Simulation summary

[r²SCAN] Au9Ca3Sb2 in Immm: average QTAIM charge of Ca = 1.50 e, average QTAIM charge of Au = -0.57 e, average QTAIM charge of Sb = 0.30 e
[r²SCAN] CsCl-type AlIr, neutral vacant Al site, under aluminum-rich conditions: energy of formation with atoms fixed at their unrelaxed positions = 1.68 eV, change in net magnetisation = 0.0 μB
[r²SCAN] InLa3Sn6 in Cmmm: Fermi-level density of states g(EF) in the presence of SOC = 0.48 per eV per atom
[GGA-PBEsol] ordered GaP0.4As0.6 in Imm2: bulk modulus B = 75 GPa
[r2SCAN and r2SCAN+rVV10] SeS in C2: static εr = 7
[r²SCAN] G-phase Ge7Ni16Zr6: principal component of the electric field gradient at the zirconium site = 4.51 ×10²¹ V/m², electric field gradient asymmetry η at the zirconium nucleus = 0.00, Zr quadrupolar coupling constant CQ (absolute value) = 19.2 MHz, highest-frequency Zr NQR line = 5.76 MHz
[r²SCAN] BiGeO5Y in Pbca: principal component of the electric field gradient at the germanium site = -3.50 ×10²¹ V/m², electric field gradient asymmetry η at the germanium nucleus = 0.87, Ge quadrupolar coupling constant CQ (absolute value) = 16.6 MHz, highest-frequency Ge NQR line = 2.58 MHz
[r2SCAN+rVV10] amorphous Ge36Se25As20Te19 (remark: a learned potential made the glass): high-frequency relative permittivity (ε∞) = 12.7, static dielectric constant ε0 = 18.9
[r²SCAN] CaS2Y in P63/mmc, (11-20) surface plane, 9.7-Å-thick slab: mean nearest-neighbor separation = 2.702 angstrom, film thickness measured between the outermost atomic centers = 7.807 angstrom, shortest interatomic contact = 2.627 angstrom
[r2SCAN+U and HSE06] Cu3O4Ti in P21/c: ion-clamped dielectric constant = 5.98, phonon contribution to the static permittivity = 21.4, refractive index = 2.45, linear birefringence = 0.272, normal-incidence reflectivity from ε∞ = 0.176, electronic polarizability αe = 13.6 Å³ per formula unit
[r²SCAN] CMgMnSc2 in P4/mmm: imaginary part of the interband dielectric function at 0.5 eV = 25, imaginary part of the interband dielectric function at 0.75 eV = 16, imaginary part of the interband dielectric function at 1 eV = 20, imaginary part of the interband dielectric function at 1.25 eV = 22, imaginary part of the interband dielectric function at 1.5 eV = 23, imaginary part of the interband dielectric function at 2 eV = 18
[r²SCAN] Co2Ir in P6/mmm: reflectivity for light of wavelength 450 nm = 65 %, reflectivity for light of wavelength 550 nm = 65 %, reflectivity for light of wavelength 633 nm = 64 %, reflectivity for light of wavelength 650 nm = 64 %
[HSE06] Li4NiOsO6 in C2: maximum magnitude of the atomic-sphere moment μ(Ni) = 1.67 μB, maximum magnitude of the atomic-sphere moment μ(Os) = 0.93 μB, maximum magnitude of the atomic-sphere moment μ(O) = 0.15 μB
[r2SCAN with spin–orbit coupling] Cl2CrF2In2 in P-1: MCA constant = 0.25 MJ/m³, E_MCA = 0.23 meV per magnetic atom
[HSE06 with spin–orbit coupling] CsCl-type OsTi: thermoelectric power of the undoped crystal at 300 K = -1 μV/K, thermoelectric power of the undoped crystal at 600 K = -1 μV/K, thermoelectric power of the undoped crystal at 900 K = 1 μV/K
[TASK] nickel monosulfide (NiS) in P42/mmc: density of electronic states g(E) within roughly 0.4 eV on either side of the Fermi level = 0.469 states/eV per atom
[r²SCAN] Ag5Se in Cmmm: N_4d(EF) of Ag in states/(eV·Ag atom) = 0.028, N_4p(EF) of Se in states/(eV·Se atom) = 0.25
[r2SCAN+U] MnO24P6V5 in P1: NN P–O separation = 1.49 angstrom, NN V–O separation = 1.83 angstrom, NN Mn–O separation = 2.01 angstrom
[r²SCAN] KO5VZr in C2/c: formation energy per atom = -3.0 eV atom⁻¹
[r²SCAN] N6Si2Ti3 in P-3m1: minimum plasma frequency over polarization directions = 0.12 eV, plasma frequency anisotropy ωp,mid/ωp,max along the principal axes = 1, localized surface plasmon resonance quality factor −ε1/ε2 at 555 nm = 0.00
[HSE06] Ta6W4CuRh in I4/mmm: density of electronic states g(E) within roughly 0.4 eV on either side of the Fermi level = 0.556 states/eV per atom, highest phonon frequency at q = 0 for the cell used in the calculation = 213.9 1/cm, ΔH_mix relative to Ta3W2Cu (P4/mmm) and Ta3W2Rh (P4/mmm) = -5.713 meV/atom
[r2SCAN with spin–orbit coupling] ZrP2O7 in Pa-3, electrons: maximum S²σ/τ at 300 K = 11 ×10¹⁰ W/(m K² s), maximum S²σ/τ at 600 K = 20 ×10¹⁰ W/(m K² s), maximum S²σ/τ at 900 K = 21 ×10¹⁰ W/(m K² s)
[r2SCAN+rVV10] In8SbAs7 in F-43m: wavelength of the reflectance dip = 420 nm, reflectance R(λ_dip) = 35 %
[HSE06] BeCdSn2P4 in I-4: formation energy per atom = -0.2 eV atom⁻¹